DFT results

Ta₂NbW₃ (P4/mmm, tetragonal)
functional: DFT (PBEsol)
unit cell volume (Z = 1): 98.95 Å³

Ta₂V₃ (Fmmm, orthorhombic)
functional: r2SCAN-L
volume of the unit cell (Z = 4): 308.6 Å³
volume per atom: 15.43 Å³

HfCoAs (P4/nmm)
functional: DFT (r2SCAN)
unit cell volume: 89.82 Å³
number of atoms in the cell: 6

CaCu₂Al (R3̄m, rhombohedral)
functional: hybrid DFT (HSE06)
unit cell volume (hexagonal axes, Z = 3): 237.2 Å³

ScC₃N₅ (P1̄, triclinic)
functional: r2SCAN+rVV10
unit cell volume (72 atoms): 1043 Å³

ZrNbC2 (C2/m)
functional: DFT (r2SCAN)
unit cell volume: 193.3 Å³
number of atoms in the cell: 16

WMoN₂ (Pmm2, orthorhombic)
functional: DFT (PBE)
cell volume: 41.09 Å³
number of atoms in the cell: 4

NbFeSb (F-43m)
functional: vdW-DF-cx
unit cell volume (Z = 4): 205.3 Å³
volume per atom: 17.11 Å³

SrNiTeO₆ (P312, trigonal)
functional: SevenNet-0 (machine-learned potential)
cell volume: 123.3 Å³
number of atoms in the cell: 9

monoclinic digallium trisulfide (Cc, monoclinic)
functional: PET-OMat-S (machine-learned potential)
unit cell volume (20 atoms): 458.4 Å³

zinc-blende GaP (F-43m)
functional: optB88-vdW
volume of the unit cell (Z = 4): 170.6 Å³

NaBaMnTaO₆ (F4̄3m, cubic)
functional: hybrid DFT (HSE06)
conventional cell volume: 471.6 Å³
number of formula units Z: 4

CsRbLi₂Te₂ (P4mm, tetragonal)
functional: ωB97X
cell volume: 207.3 Å³
number of formula units Z: 1
volume per atom: 34.55 Å³

Ca₄MgSe₅ (R3̄m, rhombohedral)
functional: DFT (r2SCAN)
volume of the unit cell (hexagonal axes, 30 atoms): 750.4 Å³
volume per atom: 25.01 Å³

Li2RhO2F (P-3m1)
functional: hybrid DFT (HSE06)
unit cell volume: 54.38 Å³
number of atoms in the cell: 6

Tl₄AtBr₃ (Cmmm, orthorhombic)
functional: r2SCAN+rVV10
unit cell volume (16 atoms): 607.5 Å³

H₆SeSBr₂ (R3m, rhombohedral)
functional: rev-vdW-DF2
volume of the unit cell (hexagonal axes, 30 atoms): 471.4 Å³
volume per atom: 15.71 Å³

In4GeBi2S (I-42m)
functional: SCAN+rVV10
cell volume: 514.8 Å³
number of formula units Z: 2
volume per atom: 32.18 Å³

MnFeGe (Cmcm, orthorhombic)
functional: SevenNet-0 (machine-learned potential)
volume of the unit cell (12 atoms): 149.1 Å³

FeCoPdNi (Pmmm, orthorhombic)
functional: DFT (PBE)
unit cell volume: 49.46 Å³
number of formula units Z: 1
volume per atom: 12.37 Å³

BaAg2MnBr8 (P-1)
functional: r2SCAN+U+rVV10
volume of the conventional unit cell (12 atoms): 358.8 Å³
volume per atom: 29.90 Å³

InGaBi₂ (R3̄m, rhombohedral)
functional: DFT (PBE)
volume of the unit cell (hexagonal axes): 351.7 Å³
number of atoms in the cell: 12

Ti2GeSi3 (C2)
functional: MACE-MPA-0 (machine-learned potential)
unit cell volume: 174.3 Å³
number of formula units Z: 2

Al₅P₃As₂ (I4̄m2, tetragonal)
functional: rSCAN
cell volume V: 427.3 Å³
number of atoms in the cell: 20

InAl₄AsPSb₃ (Cm, monoclinic)
functional: DFT (r2SCAN)
unit cell volume (20 atoms): 539.5 Å³

AuCuSO (R3m, rhombohedral)
functional: DFT (PBEsol)
unit cell volume (hexagonal axes, 12 atoms): 207.1 Å³

YIn₄P₅ (I4̄m2, tetragonal)
functional: HISS
unit cell volume (20 atoms): 527.3 Å³

SrAu₃In₄ (P4/mmm, tetragonal)
functional: DFT (r2SCAN)
unit cell volume (8 atoms): 195.1 Å³
volume per atom: 24.39 Å³

HgCu₄ (I4/m, tetragonal)
functional: DFT (r2SCAN)
unit cell volume: 133.1 Å³
number of formula units Z: 2

Ge₂STe (R3̄m, rhombohedral)
functional: DFT (PBEsol)
unit cell volume (hexagonal axes): 266.5 Å³
number of atoms in the cell: 12
volume per atom: 22.21 Å³

Hf₂TiC₂ (R3̄m, rhombohedral)
functional: DFT (PBEsol)
volume of the conventional unit cell (hexagonal axes): 203.6 Å³
number of formula units Z: 3

B₄PAsSb₂ (Pm, monoclinic)
functional: DFT (PBE)
cell volume (Z = 1): 123.5 Å³